First-principles data

crystal & space group & system & theory & remark & result & experiment \\
\hline
PrMg5Pt2 & Immm & - & DFT (PBEsol) & 4f levels left out & computed band gap Eg 0.00 eV & - \\
α-B & - & biaxially strained by -3% in the (0001) plane & DFT (PBEsol) & - & lowest zone-center optical phonon frequency (negative if imaginary) 486.6 1/cm; orientation-averaged phonon thermal conductivity at 300 K 136.5 W m-1 K-1; 300 K lattice thermal conductivity (LTC) transverse to the c axis 112.3 W m-1 K-1; lattice thermal conductivity κL along c at 300 K 184.7 W m-1 K-1; average lattice thermal conductivity of the isotopically pure crystal at 300 K 159.9 W m-1 K-1 & unstrained B (phase not stated): thermal conductivity 28.6 W/(m K) (polycrystal, 293 K); unstrained B (β-rhombohedral, R-3m): thermal conductivity 27.4 W/(m K) (298 K) \\
CrWF6 & C2/m & - & r²SCAN+U & - & maximum on-site magnetic moment 2.36 μB; saturation magnetisation μ_0M_s 0.00 T; energy change from FM to the most stable non-FM ordering -28 meV per magnetic atom & - \\
La2Pd2Cd & P4/mbm & - & r2SCAN meta-GGA & - & average volume per atom 24.7 A^3/atom & - \\
Bi2Te3 & R-3m & ultrathin sheet, 3L & PBE+D3(BJ) & - & cleaving energy 0.47 J/m² & - \\
NiCuAl2 & P4/mmm & constrained to the PtCuAl2 lattice & DFT (PBEsol) & - & directionally averaged resistivity–mean free path product 10.42 10⁻¹⁶ Ω m²; ρλ perpendicular to the c-axis 10.77 10⁻¹⁶ Ω m²; out-of-plane (c-axis) ρλ product 9.781 10⁻¹⁶ Ω m² & - \\
Na2PdH2 & I4/mmm & - & PET-MAD-S 1.6 (machine-learned potential) & - & average volume per atom 13.9 A^3/atom & - \\
SnGe3 & P6_3mc & biaxially strained by +0.5% in the (0001) plane & MACE-MPA-0 (machine-learned potential) & - & lowest zone-center optical phonon frequency (negative if imaginary) 42.27 1/cm & - \\
half-Heusler YPdBi & - & - & r²SCAN+rVV10 & - & crystallographic density Dx 9.11 g/cm^3; ΔE vs. competing phases -143 meV per atom; atomisation energy per atom 4.83 eV atom⁻¹ & - \\
ZrTiN2 & P4/mmm & - & PET-OMAD-S (machine-learned potential) & - & Hill shear modulus 145.3 GPa; VRH Young's modulus 366.7 GPa; maximum zone-centre vibrational frequency of the computational cell 586.8 1/cm; formation energy referenced to the Fm-3m phases of TiN and ZrN 76.44 meV per atom; isotropic Poisson ratio (VRH) 0.262; polycrystalline longitudinal sound velocity 8.315 km/s & - \\
tetragonal SrBi2Ta2O9 & - & - & HSE06 hybrid DFT & - & computed smallest valence-to-conduction band separation at the same k-point 4.12 eV & SrBi2Ta2O9 (Cmc21): band gap 3.94 eV (photoconductivity) \\
NaLiTeO4 & Pmc2_1 & - & r2SCAN meta-GGA & - & crystallographic density Dx 4.50 g/cm^3; ΔE vs. competing phases 38 meV per atom; atomisation energy per atom 3.91 eV atom⁻¹ & - \\